{"compound": "Sr-åkermanite (strontium magnesium disilicate) (Sr2MgSi2O7)", "method": "r²SCAN, quasi-harmonic to first order, at constant pressure, with the electrons' part, if any", "heat capacity at constant pressure at room temperature (r2SCAN) [J/(mol K)]": 212}
{"compound": "LiAuF6", "space_group": "R-3", "method": "r²SCAN, quasi-harmonic to first order, at constant pressure, with the electrons' part, if any", "heat capacity at constant pressure at room temperature (r2SCAN) [J/(mol K)]": 169.6}
{"compound": "orthorhombic palladium diselenide (PdSe2)", "method": "r²SCAN+rVV10, quasi-harmonic to first order, at constant pressure", "heat capacity at constant pressure at room temperature (r2SCAN) [J/(mol K)]": 71.1}
{"compound": "Co4BeGaSi2", "space_group": "P4/mmm", "method": "r²SCAN, quasi-harmonic to first order, at constant pressure, with the electrons' part, if any", "heat capacity at constant pressure at room temperature (r2SCAN) [J/(mol K)]": 176.8}